First-principles data

* hexagonal WO3 [P6/mmm]: DD-RSH-CAM calculated band gap 1.96 eV; vs observed: WO3 (hexagonal, P6/mmm): optical gap = 3.17 eV (nanostructure, hydrothermal nanosheet film grown with 20% ethanol, UV-Vis Tauc plot)
* Hg3(SO4)2(OH)2·H2O [#15]: HSE calculated band gap 3.57 eV
* SnAuNiSb, film with its surfaces parallel to the (11-20) planes, about 10 Å thick (on the ordered crystal's own axes), with Ge for the outermost Sn: HSE calculated band gap 0.00 eV
* Pt3Cu2O8 [#2]: HSE calculated band gap 2.29 eV
* Hf2TiSe4Te2 [P3m1]: N12-SX calculated band gap 0.00 eV
* ScNiP2 [P4/nmm]: r²SCAN calculated band gap 0.00 eV
* NiCo3F8 [P1]: HSE calculated band gap 4.89 eV
* Mn2RaN2 [#164]: HSE calculated band gap 0.00 eV
* pyrochlore Ta2Hg2O7: r²SCAN calculated band gap 1.06 eV; vs observed: band gap = 1.8 eV (n-type electrode)
* Ti6C3ON2 [#12]: r²SCAN calculated band gap 0.00 eV
* ordered HgTe0.8Se0.2 [#160]: HSE calculated band gap 0.00 eV
* Mg2Au2Ga [Fdd2]: GGA-PBEsol calculated band gap 0.00 eV